Q: What does r2SCAN meta-GGA give for IrSbTe (P213)?
A: The band gap at 300 K in r2SCAN is 0.82 eV.